Simulation summary

La3Cu3Bi4 (space group I-43d), at 300 K | r2SCAN+rVV10 | third-order force as a percentage of the second-order force for classical thermal displacements 17 | four-phonon percentage of the total scattering rate of heat-carrying phonons 5 | percentage of κ_lat carried by phonon coherences 9
NaLiZn2F6 (space group C2/c, No. 15) | r2SCAN | m_e* 0.67 m_0
Zr2PS (space group R3m) | r2SCAN, from the Fermi surface | ⟨ω_p⟩ 4.23 eV
Ti3IrSe8 (space group R-3m) | r2SCAN+rVV10 | average QTAIM atomic volume of Ti 9.4 Å³ | average QTAIM atomic volume of Ir 17.0 Å³ | average QTAIM atomic volume of Se 27.4 Å³
cubic CaAuBi | HSE06 | calculated E_gap 0.00 eV
Fe2O(BO3) (space group Pmc2_1, No. 26) | HSE06 | size of the largest magnetic moment inside any iron atomic sphere 3.94 μ_B | size of the largest magnetic moment inside any oxygen atomic sphere 0.21 μ_B
Ti2MnPt (space group P4/mmm) | r2SCAN | mean Bader effective charge Q_B of Ti 1.28 e | mean Bader effective charge Q_B of Mn -0.48 e | mean Bader effective charge Q_B of Pt -2.08 e
ThSi (space group Pnma) | PBEsol | modulus of rigidity 41 GPa | elastic modulus (E) 109 GPa
SiBi4Te7 (space group P-3m1, No. 164), Sn(Bi) (site 1 of 2), 1 of 16 replaced | PET-MAD-S 1.6 (machine-learned potential) (remark: doubtful: it includes the strain energy of another functional's geometry) | ΔE_sub -0.08 eV
high-pressure orthorhombic tungsten dioxide | HSE06 | calculated smallest direct band-gap energy E_g,dir 1.63 eV | calculated energy gap including spin-orbit interaction 1.55 eV
Mo2Sb3P2 (space group P-1, No. 2) | r2SCAN+rVV10 | mean atomic volume 21.5 Å³/atom
SrYAuTe3 (space group P2_1/m, No. 11), holes | HSE06 + spin-orbit coupling | thermoelectric power (TEP) at 600 K with doping of 1e+18 per cubic centimetre 497 μV/K | thermoelectric power (TEP) at 600 K with doping of 1e+19 per cubic centimetre 303 μV/K | thermoelectric power (TEP) at 600 K with doping of 1e+20 per cubic centimetre 136 μV/K | thermoelectric power (TEP) at 600 K with doping of 1e+21 per cubic centimetre 36 μV/K
potassium triniobate (space group Cmcm, No. 63), T/K = 600 | r2SCAN | upper cut-off frequency enclosing 50% of the integrated spectral thermal conductivity κ(ω) for 100 nm grains 91 cm^-1 | upper cut-off frequency enclosing 90% of the integrated spectral thermal conductivity κ(ω) for 100 nm grains 620 cm^-1
EuY3 (space group Imm2) | r2SCAN | electron count per formula unit in the interstitial region 0.07
Cu2Ga2STe3 (space group C2, No. 5) | PET-MAD-S 1.6 (machine-learned potential) | polycrystalline shear modulus in the Voigt-Reuss-Hill approximation 26.98 GPa | polycrystalline Young's modulus (Hill) 69.97 GPa | ν_H 0.297 | polycrystalline longitudinal elastic wave velocity v_l 4.058 km s⁻¹ | transverse acoustic velocity v_T in polycrystalline form 2.181 km s⁻¹ | Debye temperature from elastic wave velocities 248.2 K
Al2CS (space group I-42d, No. 122), V(Al), at the allowed chemical potentials that minimize its formation energy | r2SCAN with HSE06 band edges (remark: further charges may be stable) | formation energy (charge -3, Fermi level at VBM) 12.17 eV
Ra2LaBiO6 (space group R-3, No. 148) | r2SCAN | magnitude of e²qQ/h at the O site 4.73 MHz | highest-frequency O NQR line 1.42 MHz
C8H22I6N2Sn2 (space group C2/c, No. 15) | r2SCAN+rVV10 | V_zz at the N nucleus 0.86 ×10²¹ V/m² | electric field gradient asymmetry η at the nitrogen nucleus 0.31 | magnitude of e²qQ/h at the N site 0.426 MHz | highest-frequency N NQR line 0.353 MHz | V_zz at the Sn nucleus -7.64 ×10²¹ V/m² | electric field gradient asymmetry η at the tin nucleus 0.19
NiPd3 (space group I4/mmm) | r2SCAN | magnetic moment per atom 0.48 μ_B/atom
NbW4Mo (space group C2/m, No. 12), uniaxial [010] strain of +3% | MACE-MPA-0 (machine-learned potential) | lowest zone-center optical phonon frequency (negative if imaginary) 143.1 cm^-1
CdI2-type hafnium diselenide, external pressure of 1 GPa | HSE06+D3(BJ) | mean atomic volume 22.9 Å³/atom
Zr2Fe3Si (space group P6_3/mmc, No. 194) | r2SCAN | second-order elastic constant C11 314 GPa | second-order elastic constant C12 81.9 GPa | second-order elastic constant C13 59.7 GPa | second-order elastic constant C33 284 GPa | second-order elastic constant C44 78.0 GPa
Ta2NbCN2 (space group Imm2, No. 44) | rev-vdW-DF2 | near-Fermi-level density of states (DOS, window half-width ≈ 0.4 eV) 0.252 states/eV per atom
InBiTa2O8 (space group P-1) | WC | calculated E_gap 3.06 eV